[PET-OMat-S+D3(BJ) (machine-learned potential)] CuPt-type InGaP2: unit cell volume (hexagonal axes) = 274.2 Å³, number of formula units Z = 3, volume per atom = 22.85 Å³
[GGA-PBEsol] rhombohedral Ac2AsTe (R-3m): unit cell volume (hexagonal axes, Z = 3) = 407.8 Å³
[r2SCAN meta-GGA] CrAl4 (Im-3m): unit cell volume = 181.6 Å³, number of formula units Z = 2, volume per atom = 18.16 Å³
[PET-OMat-S (machine-learned potential)] MgCd2Sc6In3 (C2/m): unit cell volume = 540.0 Å³, number of formula units Z = 2
[GGA-PBEsol] monoclinic Ni3Ag3Sn2 (Pm): unit cell volume = 123.2 Å³, number of formula units Z = 1
[PET-OMAD-S (machine-learned potential)] orthorhombic In4NAs2Sb (Pmm2): unit cell volume = 206.4 Å³, number of formula units Z = 1
[r2SCAN meta-GGA] PdAu2In6 (Immm): unit cell volume = 414.5 Å³, number of formula units Z = 2
[MACE-MPA-0 (machine-learned potential)] orthorhombic InPb (Fddd): unit cell volume = 474.3 Å³, number of formula units Z = 8
[r2SCAN meta-GGA] trigonal Hf4CN (P-3m1): unit cell volume (Z = 1) = 95.82 Å³, volume per atom = 15.97 Å³
[r²SCAN+rVV10] monoclinic Tl2BiInS4 (C2/c): unit cell volume = 809.0 Å³, number of formula units Z = 4, volume per atom = 25.28 Å³
[PBE+D3(BJ)] tetragonal SnCdO2 (P4mm): unit cell volume (4 atoms) = 67.38 Å³, volume per atom = 16.85 Å³
[r²SCAN+rVV10] monoclinic RbBePuSe3 (P21/m): unit cell volume = 349.8 Å³, number of formula units Z = 2
[r2SCAN meta-GGA] trigonal Fe2Al (P-3m1): unit cell volume (Z = 1) = 36.99 Å³
[MACE-MPA-0 (machine-learned potential)] orthorhombic NiPtSi4 (P21212): unit cell volume (12 atoms) = 182.4 Å³, volume per atom = 15.20 Å³
[r²SCAN+rVV10] karelianite (divanadium trioxide): unit cell volume (hexagonal axes) = 294.6 Å³, number of formula units Z = 6
[PET-OMat-S (machine-learned potential)] hexagonal ScTiRu (P-62m): unit cell volume (Z = 3) = 161.9 Å³, volume per atom = 17.99 Å³
[r2SCAN meta-GGA] tetragonal MgZrCr (P4/nmm): unit cell volume (Z = 2) = 118.2 Å³
[SCAN] hexagonal NbWRuC (P-6m2): unit cell volume = 105.6 Å³, number of formula units Z = 2
[r2SCAN meta-GGA] rhombohedral YAmO4 (R-3m): unit cell volume (hexagonal axes, Z = 3) = 227.5 Å³
[GGA-PBEsol] tetragonal Ti4NbGa3 (I4/mmm): unit cell volume (16 atoms) = 249.2 Å³, volume per atom = 15.58 Å³
[r²SCAN+rVV10] trigonal Rh2Al3 (P-3m1): unit cell volume = 75.90 Å³, number of atoms in the cell = 5
[GGA-PBE] tetragonal LaScN2 (P4/mmm): unit cell volume (Z = 1) = 61.86 Å³
[r²SCAN+U] monoclinic Pb2MnReO6 (C2/m): unit cell volume (60 atoms) = 782.4 Å³
[GGA-PBE] orthorhombic VSi (Cmmm): unit cell volume = 52.00 Å³, number of atoms in the cell = 4